According to PET-OMAD-S (machine-learned potential), wurtzite MgSe [P63mc] has a softest optical mode frequency at q = 0 (negative if unstable) of 41.89 cm⁻¹. According to PBEsol, wurtzite GaN [P63mc] (+1.6% biaxial strain in the (11-20) plane, other dimensions held) has a softest optical mode frequency at q = 0 (negative if unstable) of 136.4 cm⁻¹, an average high-frequency dielectric constant of 6.060 and a polarization-averaged long-wavelength refractive index of 2.462. As measured, unstrained GaN (P63mc) has an electronic permittivity of 5.3. As measured, unstrained GaN (wurtzite, P63mc) has a refractive index of 2.29 (at 1240 nm). At the MACE-MPA-0 (machine-learned potential) level, GePb4 [R-3m] shows a softest optical mode frequency at q = 0 (negative if unstable) of 12.55 cm⁻¹. At the PBEsol level, RhPtNiAl3 [P4mm] shows a softest optical mode frequency at q = 0 (negative if unstable) of 82.45 cm⁻¹. According to PBEsol, rhombohedral Al4C3 (+4.5% biaxial strain in the (11-20) plane, other dimensions held) has a softest optical mode frequency at q = 0 (negative if unstable) of 166.3 cm⁻¹, an average high-frequency dielectric constant of 8.697 and a polarization-averaged long-wavelength refractive index of 2.949. When unstrained Al4C3 (R-3m) is measured, the refractive index is 2.7 (at 589 nm, single value). At the PBEsol level, AlBP2 [P-4m2] (-1.5% biaxial strain in the (110) plane) shows a softest optical mode frequency at q = 0 (negative if unstable) of 173.6 cm⁻¹. At the PBEsol level, TiNbN2 [P-6m2] shows a softest optical mode frequency at q = 0 (negative if unstable) of 203.6 cm⁻¹, a phonon-limited in-plane resistivity ρab at 300 K of 28.35 uOhm cm, a ρc (phonon-limited, 300 K) of 58.16 uOhm cm, a λ of 0.420 and an average distance an electron travels between collisions at 300 K of 4.144 nm. At the AM05 level, fluorite-type LuH2 [Fm-3m] shows a softest optical mode frequency at q = 0 (negative if unstable) of 998.3 cm⁻¹. According to PBE, D022 TiAl3 [I4/mmm] (-0.75% biaxial strain in the (001) plane) has a softest optical mode frequency at q = 0 (negative if unstable) of 199.9 cm⁻¹. At the r2SCAN level, CoCuAl2 [Fm-3m] shows a softest optical mode frequency at q = 0 (negative if unstable) of 165.2 cm⁻¹, a λ of 0.356 and an average distance an electron travels between collisions at 300 K of 10.86 nm. At the PBEsol level, AuAg2Sn [P-6m2] shows a softest optical mode frequency at q = 0 (negative if unstable) of 43.80 cm⁻¹ and an average distance an electron travels between collisions at 300 K of 10.16 nm. According to PBEsol, CdZn2Te3 [I-4m2] has a softest optical mode frequency at q = 0 (negative if unstable) of 31.45 cm⁻¹, an average lattice thermal conductivity at 300 K of 6.440 W m-1 K-1, a κ_lat ⊥ c at 300 K of 7.237 W m-1 K-1 and a directionally averaged lattice thermal conductivity at 300 K without isotope scattering of 6.598 W m-1 K-1. According to PBEsol, antifluorite Li2Te [Fm-3m] (-1.2% uniaxial strain along [111]) has a softest optical mode frequency at q = 0 (negative if unstable) of 258.9 cm⁻¹, an average lattice thermal conductivity at 300 K of 8.661 W m-1 K-1, a κ_lat ⊥ c at 300 K of 8.673 W m-1 K-1, a c-axis lattice thermal conductivity at 300 K of 8.636 W m-1 K-1 and a directionally averaged lattice thermal conductivity at 300 K without isotope scattering of 9.372 W m-1 K-1. According to PBEsol, HgMgBi [P4/nmm] has a softest optical mode frequency at q = 0 (negative if unstable) of 29.02 cm⁻¹. At the PBEsol level, In4PAs2Sb [Pm] shows a softest optical mode frequency at q = 0 (negative if unstable) of 32.30 cm⁻¹. At the PET-OMat-S (machine-learned potential) level, LiZnP [F-43m] shows a softest optical mode frequency at q = 0 (negative if unstable) of 224.2 cm⁻¹. According to r2SCAN, RuWMo2 [Fm-3m] has a softest optical mode frequency at q = 0 (negative if unstable) of -79.61 cm⁻¹. According to PBEsol, InAl2P2Sb [I-4m2] has a softest optical mode frequency at q = 0 (negative if unstable) of 66.46 cm⁻¹, an average lattice thermal conductivity at 300 K of 23.78 W m-1 K-1, a κ_lat ⊥ c at 300 K of 27.69 W m-1 K-1 and a directionally averaged lattice thermal conductivity at 300 K without isotope scattering of 24.03 W m-1 K-1. According to PBEsol, LiBaAs [P-6m2] (at 0.5 GPa) has a softest optical mode frequency at q = 0 (negative if unstable) of 81.00 cm⁻¹, an average lattice thermal conductivity at 300 K of 3.624 W m-1 K-1, a κ_lat ⊥ c at 300 K of 3.528 W m-1 K-1, a c-axis lattice thermal conductivity at 300 K of 3.816 W m-1 K-1 and a directionally averaged lattice thermal conductivity at 300 K without isotope scattering of 3.649 W m-1 K-1. At the PBE+D3(BJ) level, ordered InOCl0.5Br0.5 [Pmm2] shows a softest optical mode frequency at q = 0 (negative if unstable) of 51.90 cm⁻¹ and an average high-frequency dielectric constant of 3.947. According to MACE-MPA-0 (machine-learned potential), TaMoW2 [P4/mmm] has a softest optical mode frequency at q = 0 (negative if unstable) of 132.0 cm⁻¹. According to PET-MAD-S 1.6 (machine-learned potential), alpha-Ta2C has a softest optical mode frequency at q = 0 (negative if unstable) of 109.4 cm⁻¹. According to PET-OMAD-S (machine-learned potential), β-Sn [I41/amd] (-2.4% biaxial strain in the (001) plane) has a softest optical mode frequency at q = 0 (negative if unstable) of 46.66 cm⁻¹. According to SevenNet-l3i5+D3(BJ) (machine-learned potential), BaZrSn2O7 [Imma] has a softest optical mode frequency at q = 0 (negative if unstable) of -161.5 cm⁻¹. According to PET-OMat-S (machine-learned potential), TaSbS2 [P-6m2] has a softest optical mode frequency at q = 0 (negative if unstable) of 47.86 cm⁻¹. At the PBE level, Sr2HfPbO6 [P4/mmm] shows a softest optical mode frequency at q = 0 (negative if unstable) of -82.67 cm⁻¹. At the MACE-MPA-0+D3(BJ) (machine-learned potential) level, ScGaAl2N4 [P4mm] shows a softest optical mode frequency at q = 0 (negative if unstable) of 98.02 cm⁻¹. At the PET-OMAD-S (machine-learned potential) level, TiSiC [I-4m2] shows a softest optical mode frequency at q = 0 (negative if unstable) of 25.63 cm⁻¹. According to SevenNet-l3i5+D3(BJ) (machine-learned potential), orthorhombic La2Ti2O7 [Cmc21] (-1.5% biaxial strain in the (010) plane, other dimensions held) has a softest optical mode frequency at q = 0 (negative if unstable) of 40.23 cm⁻¹. According to r2SCAN, Ta3HfC4 [Pm-3m] has a softest optical mode frequency at q = 0 (negative if unstable) of 150.5 cm⁻¹. According to PBEsol, AlBNAs [R3m] has a softest optical mode frequency at q = 0 (negative if unstable) of 151.3 cm⁻¹, an average lattice thermal conductivity at 300 K of 139.5 W m-1 K-1, a κ_lat ⊥ c at 300 K of 162.9 W m-1 K-1, a c-axis lattice thermal conductivity at 300 K of 92.86 W m-1 K-1 and a directionally averaged lattice thermal conductivity at 300 K without isotope scattering of 140.8 W m-1 K-1. According to PET-OMAD-S (machine-learned potential), γ-TiAl [P4/mmm] (-1.5% biaxial strain in the (001) plane) has a softest optical mode frequency at q = 0 (negative if unstable) of 271.9 cm⁻¹.